Crystal & Symmetry & Functional & Result \\
\hline
half-Heusler MgCuSb & F-43m & r2SCAN & unit cell volume (12 atoms) 236.8 Å³ \\
Mg$_3$SbAs & P3m1, trigonal & HSE06+D3 & unit cell volume 111.2 Å³; number of formula units Z 1; volume per atom 22.23 Å³ \\
Fe$_2$O$_3$ & Pna2$_1$, orthorhombic & r²SCAN+U & cell volume V (40 atoms) 427.2 Å³ \\
TiPt$_3$NiSi$_3$ & Cmm2, orthorhombic & r2SCAN & volume of the unit cell 222.6 Å³; number of atoms in the cell 16 \\
Ni$_6$Ru$_8$IrCu & C2/m, monoclinic & PET-OMat-S (machine-learned potential) & volume of the unit cell 408.9 Å³; number of formula units Z 2 \\
AlCoLa$_2$O$_6$ & R$\bar{3}$, rhombohedral & r²SCAN+rVV10 & volume of the unit cell (hexagonal axes, Z = 3) 324.4 Å³ \\
AuMn & P4/mmm, tetragonal & r2SCAN & volume of the conventional unit cell 32.90 Å³; number of formula units Z 1 \\
PaScBa$_2$O$_6$ & Fm$\bar{3}$m, cubic & r2SCAN & cell volume V 627.2 Å³; number of atoms in the cell 40 \\